Simulation summary

orthorhombic ZrFeSi2 (space group Cmce) was studied in DFT-r2SCAN, where its volume of the unit cell equals 1379 Å³ and its number of formula units Z equals 24.

Within DFT-r2SCAN, La4Zn5P (space group P-1) is found to have a unit cell volume of 1961 Å³ and a number of formula units Z of 8.

Within r²SCAN+rVV10, tetragonal Ba(OH)Cl·2H2O (space group P4/nmm) is found to have a volume of the unit cell of 227.4 Å³ and a number of atoms in the cell of 20.

Rb3P7 (space group P-3) was studied in r²SCAN+rVV10, where its cell volume V (Z = 2) equals 653.4 Å³.

Within PET-OMAD-S (machine-learned potential), tetragonal Ge2CdBi2 (space group I4/mmm) is found to have a volume of the unit cell of 249.2 Å³ and a number of atoms in the cell of 10.

Within DFT-HSE06, monoclinic HgZnSeS (space group Cc) is found to have a cell volume V of 389.3 Å³ and a number of formula units Z of 4.

Within DFT-r2SCAN, tetragonal CaH2 (space group P4_2/mnm) is found to have a cell volume V of 94.08 Å³ and a number of atoms in the cell of 6.

Within DFT-r2SCAN, hexagonal NiNb3S6 (space group P6_322) is found to have a volume of the unit cell of 348.6 Å³, a number of formula units Z of 2 and a volume per atom of 17.43 Å³.

Within DFT-r2SCAN, monoclinic LiBiZn7Sn3O16 (space group P2) is found to have a unit-cell volume (28 atoms) of 325.6 Å³.

Within DFT-PBE, monoclinic HfZr2TiSi4 (space group Pm) is found to have a unit cell volume of 135.7 Å³, a number of atoms in the cell of 8 and a volume per atom of 16.96 Å³.

tetragonal CaSn2Cd3O6 (space group P4mm) was studied in rev-vdW-DF2, where its cell volume (12 atoms) equals 224.7 Å³.

Within MACE-MPA-0 (machine-learned potential), L12 MnPt3 (space group Pm-3m) is found to have a unit-cell volume of 60.66 Å³ and a number of atoms in the cell of 4.

orthorhombic Ni5PdGe3 (space group Amm2) was studied in DFT-HSE06 (remark: doubtful: it relaxed to a cell whose proportions differ from the given one's by over 8%), where its unit cell volume (Z = 2) equals 221.8 Å³.

Within MACE-MPA-0 (machine-learned potential), orthorhombic Na2SeO4 (space group Fddd) is found to have a unit cell volume (56 atoms) of 822.1 Å³.

Within DFT-r2SCAN, hexagonal GeAs (space group P6_3/m) is found to have a cell volume (72 atoms) of 2758 Å³.

cubic PdO2 (space group Pa-3) was studied in DFT-r2SCAN, where its cell volume V (Z = 4) equals 133.5 Å³.

monoclinic BiGaO3 (space group Cm) was studied in DFT-PBEsol, where its volume of the unit cell equals 129.3 Å³ and its number of formula units Z equals 2.

Within DFT-PBE, Co6Al2C (space group P4/mmm) is found to have a cell volume V (Z = 1) of 96.56 Å³ and a volume per atom of 10.73 Å³.

Within DFT (LDA), monoclinic Pb4ICl7 (space group Pm) is found to have a unit-cell volume of 304.4 Å³ and a number of atoms in the cell of 12.

Within DFT-r2SCAN, orthorhombic Mg3InSb3 (space group C222_1) is found to have a conventional cell volume of 873.9 Å³ and a number of atoms in the cell of 28.

Within DFT-PBEsol, orthorhombic Sr3LaSe4 (space group Cmmm) is found to have a cell volume of 462.2 Å³ and a number of atoms in the cell of 16.

Within PET-OMAD-S (machine-learned potential), Sr3Ca3Au2Zn2 (space group Amm2) is found to have a conventional cell volume of 589.9 Å³ and a number of formula units Z of 2.

Within PET-OMat-S (machine-learned potential), hexagonal ScCu2Sn3 (space group P6/mmm) is found to have a conventional cell volume of 132.4 Å³ and a number of atoms in the cell of 6.

BaCaSe6 (space group Amm2) was studied in r²SCAN+rVV10, where its cell volume equals 483.8 Å³ and its number of atoms in the cell equals 16.